Calculated properties

K₂Ti₇Mn₂O₁₉ (No. 12) | PBE+U | unit-cell volume: 732.0 Å³ | number of atoms in the cell: 60
Ca2ScIn3O8 (Cm) | MACE-MPA-0 (machine-learned potential) | unit-cell volume (Z = 2): 360.5 Å³ | volume per atom: 12.88 Å³
RbKNaSb (No. 186) | DFT-LDA | unit-cell volume: 288.6 Å³ | number of formula units Z: 2
GaBAs₂ (No. 160) | vdW-DF-C09 | unit-cell volume (hexagonal axes, 12 atoms): 221.2 Å³
TiAs₂O₆F₂ (No. 147) | SevenNet-l3i5+D3(BJ) (machine-learned potential) | unit-cell volume (11 atoms): 158.5 Å³
Ir5Zn6 (R-3m) | r2SCAN meta-GGA | unit-cell volume (hexagonal axes, 33 atoms): 458.4 Å³ | volume per atom: 13.89 Å³
Al₄Sb₃N (No. 215) | DFT-LDA | unit-cell volume (Z = 1): 180.0 Å³ | volume per atom: 22.51 Å³
Zn2Hg2SeTe3 (Cm) | Stillinger-Weber (force field) | unit-cell volume: 473.1 Å³ | number of atoms in the cell: 16